MoW₂Nb₃ (No. 38) by DFT-PBEsol => DOS near EF (about ±0.2 eV) 0.620 states/eV per atom, Hill shear modulus 86.86 GPa, isotropic Young's modulus in the Voigt–Reuss–Hill (VRH) scheme 233.1 GPa, isotropically averaged Drude plasma energy 7.693 eV, mean ρ0 × λ over crystal directions 7.130 10⁻¹⁶ Ω m², ν_VRH 0.342
UNa₂O₂Se₂ (No. 12) by r2SCAN shifted to the HSE06 gap => calculated blueshift of the absorption onset from the bandgap 0.13 eV, threshold energy for direct absorption of 10 per micrometer 2.13 eV, optical absorption coefficient for vertical transitions at a wavelength of 589 nm 5.9 per μm, ideal solar cell efficiency η (thickness L = 0.5 μm, direct absorption) 20.0 %
tetragonal MoO₂(101)/rhombohedral GeTe(11-20) by r2SCAN+rVV10 (remark: this method failed a lab check: work of separation) => work of interfacial separation 1.04 J/m²
Al₃Ga₄As₇ (No. 160) by GFN1-xTB (tight binding) => average volume per atom 23 Å³/atom
Bi₃CaO₆ (No. 148), conduction electrons by r2SCAN+SOC (remark: The undoped crystal's own electrons and holes change the coefficient by 10 μV/K or more up to 10²¹ per cm³ at 300 K, up to 10²¹ at 600 K and up to 10²¹ at 900 K, and the second set's often at heavier doping and lower temperature too. Those values, of which some even have their sign reversed, hang on the overlap, and on giving electrons and holes the same relaxation time. r2SCAN can close a real gap. HSE06 gives these bands no gap) => S at carrier concentration 1e+18 cm⁻³ and T = 900 K 20 μV/K, S at carrier concentration 1e+19 cm⁻³ and T = 900 K 20 μV/K, S at carrier concentration 1e+20 cm⁻³ and T = 900 K 22 μV/K, S at carrier concentration 1e+21 cm⁻³ and T = 900 K 37 μV/K
α-quartz germanium dioxide, vacancy–hydrogen complex (V_{Ge}–Hᵢ) by DFT-HSE06 (remark: v_Ge–H_i(+1) can rearrange into a lower defect; v_Ge–H_i can rearrange into a lower defect) => (+1/0) donor level above the valence band 2.29 eV, donor ionization energy (+1/0) 3.17 eV
TaVRh (P4mm) by DFT-r2SCAN => Ta 5d electron count per atom (filled states) 3.9, occupied Ta 5d band centre relative to EF -2.58 eV, V 3d electron count per atom (filled states) 3.9, occupied V 3d band centre relative to EF -1.81 eV, Rh 4d electron count per atom (filled states) 8.2, occupied Rh 4d band centre relative to EF -3.40 eV
film of cubic CoAl(110) on cubic AlP(110) by r2SCAN+rVV10 with HSE06 band edges (remark: this method failed a lab check: a barrier's change between two metals on one substrate) => n-SBH 0.26 eV, p-SBH 2.00 eV
Sr2AlUO6 (Fm-3m) by r2SCAN+U => average volume per atom 13 Å³/atom
BiBaKI₆ (No. 149) by AK13 (remark: doubtful) => directional harmonic mean hole mass ⟨1/mh*⟩⁻¹ 7.521 mₑ
(100)-oriented Ta₂Sn₃Zn₂O₁₃ surface (No. 14) by DFT-r2SCAN => surface IP 6.1 eV
Mg2Zr2Au2AgZn (P-4m2) by PET-MAD-S 1.6 (machine-learned potential) => min. optical phonon freq. at Γ (imag. as negative) 23.13 cm^-1
Hf3Ti3NiSb2 (P-62m) by DFT-r2SCAN => ⟨q_Bader⟩(Hf) 1.02 e, ⟨q_Bader⟩(Ti) 0.94 e, ⟨q_Bader⟩(Ni) -2.29 e, ⟨q_Bader⟩(Sb) -1.79 e
Hf₂GeN₄ (No. 122), -2.4% uniaxial strain along [001] by DFT-r2SCAN => static dielectric constant κ 28
Ir₂EuGe₂ (No. 139) by DFT-r2SCAN (remark: metallic, and in good metals electrons carry most of the heat) => K/μ 1.56, longitudinal acoustic velocity 4.33 km s⁻¹, speed of sound (transverse waves) 2.55 km s⁻¹, Debye velocity 2.82 km s⁻¹, Debye temp. 319 K, minimum lattice thermal conductivity 0.75 W m-1 K-1
Sn₁₂Ni₄Y (No. 204) by DFT-r2SCAN => Fermi-level density of states g(EF) in the presence of SOC 0.36 per eV per atom
CdHgS₂ (No. 166) by r2SCAN+rVV10 => hole effective mass in the ab plane 0.80 mₑ, mh* along c 0.59 mₑ
KAgSbSe3 (P21/m) by r2SCAN+rVV10 => color coordinate L* 59, a* (CIELAB colour) -1, colour coordinate b* -10, chroma in the CIE L*a*b* colour space 10
HfTl₂Br₂I₄ (No. 12) by DFT-HSE06 => a-axis lattice constant 13.55 Å, unit cell dimension b 8.188 Å, c lattice constant 8.151 Å, mass per unit volume 5.730 g/cm^3, mean nearest-neighbor separation 2.914 Å, angle between the a and c axes of the conventional cell 126.5 degrees
V₂O₃ (vanadium sesquioxide) (No. 14) by r2SCAN+U => ⟨q_Bader⟩(V) 1.93 e, ⟨q_Bader⟩(O) -1.28 e
1L WS₂/Os(0001) by r2SCAN+rVV10 => work per unit area to rigidly separate the interface 1.36 J/m², interface distance d 2.35 Å, contact work function 5.45 eV, vacuum level shift on adding the 2D layer -0.944 eV
SnSc₄C₂Se (No. 187) by DFT-HSE06 => DOS near EF (about ±0.2 eV) 0.151 states/eV per atom
GaInSbP (No. 129) by DFT-PBEsol (remark: doubtful) => DOS near EF (about ±0.2 eV) 0.338 states/eV per atom
Ru₃Ce₂Ge₅ (No. 72) by DFT-r2SCAN => electronic density of states at the Fermi level N(EF) 0.60 per eV per atom
Pna21 MgSiN2(010) on R-3m B(01-12) by r2SCAN+rVV10 => work of interfacial separation 4.45 J/m², shortest interatomic distance across the interface 1.52 Å, dipole potential step across the interface -1.56 eV
(010)-oriented Ru₂SeS₃ surface (No. 4), terminated by SeS over 2 Ru and, on the other side, terminated by 2 S over 2 Ru by DFT-r2SCAN => mean E_surf 1.17 J/m², position of filled surface states above the valence band edge 0.21 eV, mean direction-averaged surface stress (tensile positive) 0.3 N/m
(30-1)-oriented ZnCdSe₂ surface (No. 8), terminated by Cd₂Zn₂Se₃ over Se, from the bulk band edges by DFT-HSE06 => surface electron affinity χ 4.4 eV
TiCoIrSn (F-43m) by DFT-r2SCAN => Sn 5s electron count per atom (filled states) 1.3, normalized first moment of the occupied Sn 5s projected density of states about the VBM -9.29 eV, Sn 5p electron count per atom (filled states) 3.1, normalized first moment of the occupied Sn 5p projected density of states about the VBM -4.57 eV
Sn₂RhMgLa (No. 129) by DFT-r2SCAN (remark: metallic, and in good metals electrons carry most of the heat) => K/μ 2.30, longitudinal acoustic velocity 4.20 km s⁻¹, speed of sound (transverse waves) 2.21 km s⁻¹, Debye velocity 2.47 km s⁻¹, Debye temp. 254 K, minimum lattice thermal conductivity 0.57 W m-1 K-1
Ca₃NaCs₄Br₁₂ (No. 229) by r2SCAN+rVV10 => average volume per atom 36 Å³/atom
In₃N₂ (No. 12) by HSE06+D3(BJ) => average volume per atom 15 Å³/atom
Al₅CuV₆ (No. 71) by DFT-r2SCAN => V-3d N(EF) per eV per V atom 0.39, Cu-3d N(EF) per eV per Cu atom 0.053, Al-3p N(EF) per eV per Al atom 0.085